Computed values

PBEsol+DMFT run on Li2MgCoF6 in R3, rhombohedral finished: largest screened d-shell local moment in the paramagnetic phase = 2.929 μ_B, largest unscreened (instantaneous) d-shell local moment = 2.940 μ_B
PBEsol+DMFT run on MoSi2-type Cr2Al, at 6 GPa finished: largest screened d-shell local moment in the paramagnetic phase = 0.258 μ_B, largest unscreened (instantaneous) d-shell local moment = 1.931 μ_B, quasiparticle mass enhancement factor m*/m_b = 1.317
PBEsol+DMFT run on Rb2CoF4 in I4/mmm, tetragonal, -1% [110] uniaxial strain finished: largest screened d-shell local moment in the paramagnetic phase = 2.930 μ_B, largest unscreened (instantaneous) d-shell local moment = 2.942 μ_B
PBEsol+DMFT run on Y2Ti2Rh3 in R-3m finished: largest screened d-shell local moment in the paramagnetic phase = 0.075 μ_B, largest unscreened (instantaneous) d-shell local moment = 1.561 μ_B, quasiparticle mass enhancement factor m*/m_b = 1.073
PBEsol+DMFT run on Ca2FeTaO6 in P4/mmm finished: largest screened d-shell local moment in the paramagnetic phase = 4.599 μ_B, largest unscreened (instantaneous) d-shell local moment = 4.637 μ_B
PBEsol+DMFT run on Y2CrN3 in C2/m, monoclinic finished: largest screened d-shell local moment in the paramagnetic phase = 2.966 μ_B, largest unscreened (instantaneous) d-shell local moment = 3.178 μ_B
PBEsol+DMFT run on Co5Ni7 in C2/m, monoclinic finished: largest screened d-shell local moment in the paramagnetic phase = 1.107 μ_B, largest unscreened (instantaneous) d-shell local moment = 1.695 μ_B, quasiparticle mass enhancement factor m*/m_b = 2.447
PBEsol+DMFT run on AgRh5Co6Al4 in Cm, monoclinic finished: largest screened d-shell local moment in the paramagnetic phase = 1.337 μ_B, largest unscreened (instantaneous) d-shell local moment = 1.800 μ_B, quasiparticle mass enhancement factor m*/m_b = 2.862
PBEsol+DMFT run on Pd3Ni in P63/mmc finished: largest screened d-shell local moment in the paramagnetic phase = 0.789 μ_B, largest unscreened (instantaneous) d-shell local moment = 1.053 μ_B
PBEsol+DMFT run on Ni3InSnS2 in R-3m, rhombohedral, biaxial ε_∥ = -1.5%, (0001) plane finished: largest screened d-shell local moment in the paramagnetic phase = 0.056 μ_B, largest unscreened (instantaneous) d-shell local moment = 0.981 μ_B, quasiparticle mass enhancement factor m*/m_b = 1.206
PBEsol+DMFT run on ScPtPdIn in F-43m, cubic, biaxial ε_∥ = -3.6%, (111) plane finished: largest screened d-shell local moment in the paramagnetic phase = 0.018 μ_B, largest unscreened (instantaneous) d-shell local moment = 0.703 μ_B, quasiparticle mass enhancement factor m*/m_b = 1.006
PBEsol+DMFT run on Zr3Ru3Si2Ge in P-6, hexagonal finished: largest screened d-shell local moment in the paramagnetic phase = 0.115 μ_B, largest unscreened (instantaneous) d-shell local moment = 1.483 μ_B, quasiparticle mass enhancement factor m*/m_b = 1.087